{"formula": "FrIn(SeO4)2", "sg": "P-3", "xc": "r²SCAN", "energy above hull [meV/atom]": 0.0, "density [g/cm³]": 4.78, "formation energy with spin-orbit coupling [eV/atom]": -1.208}
{"formula": "ordered TiTa1.5Nb0.5", "sg": "P21/m, No. 11", "xc": "r²SCAN", "states at the Fermi level per eV per atom of its element (Ti 3d)": 1.36, "states at the Fermi level per eV per atom of its element (Ta 5d)": 1.09, "states at the Fermi level per eV per atom of its element (Nb 4d)": 1.07}
{"formula": "CsK2InBr6", "sg": "R3", "xc": "r2SCAN+rVV10", "nearest neighbours (In–Br) [Å]": 2.70, "nearest neighbours (K–Br) [Å]": 3.18, "nearest neighbours (Cs–Br) [Å]": 3.43}
{"formula": "MnScF5", "sg": "C2/c", "xc": "HSE", "calculated least direct gap [eV]": 5.87}
{"formula": "Hf3MnRu2", "sg": "P4/mmm, No. 123", "xc": "r²SCAN", "remark": "metallic, and in good metals electrons carry most of the heat", "bulk over shear modulus": 1.68, "longitudinal sound speed [km/s]": 4.68, "transverse sound speed [km/s]": 2.70, "mean sound speed [km/s]": 3.00, "Debye temperature [K]": 348, "minimum lattice thermal conductivity [W/(m K)]": 0.85}
{"formula": "VNiZn2", "sg": "P4mm, No. 99", "xc": "r²SCAN", "reflectance (450 nm) [%]": 56, "reflectance (550 nm) [%]": 58, "reflectance (633 nm) [%]": 53, "reflectance (650 nm) [%]": 54}
{"formula": "Ag4Cu(110) surface", "sg": "C2/c, No. 15", "case": "8.7 Å thick", "xc": "HISS", "work function [eV]": 4.12}
{"formula": "LaInBi", "sg": "P4/nmm, No. 129", "xc": "r2SCAN+rVV10", "density [g/cm³]": 7.92, "cohesive energy [eV/atom]": 3.97, "states at Fermi level [per eV per atom]": 0.359}
{"formula": "CoGaRhO4", "sg": "P4122, No. 91", "case": "600 K", "xc": "r2SCAN+U", "lattice thermal conductivity [W/(m K)]": 14, "isotopically pure lattice thermal conductivity [W/(m K)]": 14, "lattice thermal conductivity in 100 nm grains [W/(m K)]": 7.4, "lattice thermal diffusivity [mm²/s]": 4.0, "isochoric heat capacity [MJ/(m³ K)]": 3.56, "heat capacity weighted anharmonic linewidth percent of frequency": 1.9}
{"formula": "cubic GaSb(110)/cubic BAs(110) heterojunction", "xc": "r2SCAN+rVV10 with HSE06 band edges", "valence offset (film less substrate) [eV]": 0.14, "conduction offset (film less substrate) [eV]": -1.00}
{"formula": "Be2Sn2As3P", "sg": "C2", "case": "(100) surface, ending in half a plane of As over BeSn, from the bulk band edges", "xc": "r²SCAN", "surface electron affinity [eV]": 4.25}
{"formula": "PbSnBr4", "sg": "C2/m", "xc": "r2SCAN+rVV10 shifted to the HSE06 gap", "refractive index at long wavelengths": 2.26, "electronic permittivity": 5.09, "refractive index at 589 nm": 2.39, "birefringence at long wavelengths": 0.080, "birefringence at 589 nm": 0.089, "Abbe number": 12}
{"formula": "CrFePt2", "sg": "I-4m2, No. 119", "xc": "PET-OMat-S (machine-learned potential)", "remark": "without LO-TO splitting", "highest zone-center phonon [cm-1]": 219}
{"formula": "ordered BeCd0.5Hg0.5S2", "sg": "I-4, No. 82", "xc": "GGA-PBEsol", "elastic constant C13 [GPa]": 61.36, "elastic constant C33 [GPa]": 94.85, "elastic constant C44 [GPa]": 44.47, "Poisson's ratio (Hill average)": 0.306, "longitudinal speed of sound in a polycrystal [km/s]": 4.909, "transverse speed of sound in a polycrystal [km/s]": 2.597}
{"formula": "Ti2MoSi", "sg": "P42/mmc, No. 131", "xc": "GGA-PBEsol", "remark": "without LO-TO splitting", "highest zone-center phonon [cm-1]": 332}
{"formula": "KNiCoTe2", "sg": "I-4m2, No. 119", "xc": "r2SCAN+rVV10", "shear modulus [GPa]": 18, "Young's modulus [GPa]": 46}
{"formula": "CsSmMnBr6", "sg": "P312, No. 149", "xc": "r2SCAN+U+rVV10", "remark": "4f levels left out", "calculated band gap [eV]": 3.97}
{"formula": "wurtzite beryllia", "case": "ε_biax = +2% in the (10-10) plane, all other strains zero", "xc": "LDA", "calculated band gap [eV]": 7.45, "observed": "unstrained BeO (P63mc): band gap 10.5 eV"}
{"formula": "Sr3Pd2Cu2Ge4", "sg": "Immm", "xc": "r²SCAN", "states at the Fermi level [per eV per atom]": 0.49}
{"formula": "La2TiPt4Si3", "sg": "P-4m2", "xc": "r²SCAN", "interband ε2 (3 eV)": 13, "interband ε2 (5 eV)": 9.7}
{"formula": "Cu2HgSiTe2S2", "sg": "C2, No. 5", "xc": "HSE06 + SOC", "undoped Seebeck coefficient (600 K) [μV/K]": -362, "undoped Seebeck coefficient (900 K) [μV/K]": -287}
{"formula": "Sc3MgN", "sg": "P21/m, No. 11", "xc": "r²SCAN", "field gradient Vzz (Mg) [×10²¹ V/m²]": -0.86, "field gradient's asymmetry (Mg)": 0.48, "quadrupole coupling size (Mg) [MHz]": 4.15, "highest NQR line (Mg) [MHz]": 1.19, "field gradient Vzz (N) [×10²¹ V/m²]": 0.35, "field gradient's asymmetry (N)": 0.00}
{"formula": "MgIn2As2", "sg": "P63/mmc, No. 194", "xc": "r²SCAN", "states at the Fermi level per eV per atom of its element (In 5s)": 0.036, "states at the Fermi level per eV per atom of its element (In 5p)": 0.026, "states at the Fermi level per eV per atom of its element (As 4s)": 0.006, "states at the Fermi level per eV per atom of its element (As 4p)": 0.086}
{"formula": "Dy3Fe2Si3", "sg": "Cmcm, No. 63", "xc": "r²SCAN", "shear modulus [GPa]": 61.9}